Eu2MgWO6 in I4/m, No. 87 | r²SCAN | unsigned on-site spin magnetic moment (Eu, w/ SOC) 6.61 μB | unsigned on-site spin magnetic moment (W, w/ SOC) 0.16 μB | total spin moment M_spin with spin–orbit coupling (SOC) 13.94 μB per formula unit
KHg2InSe4 in I222, No. 23 | HSE06 | formation energy from the elements -0.67 eV/atom